Calculated properties

At the r²SCAN+rVV10 with HSE06 band edges level, Cl_O in tetragonal BiOCl (space group P4/nmm) (at the defect's most favorable μ limit) shows a defect formation energy at mid-gap of 1.04 eV.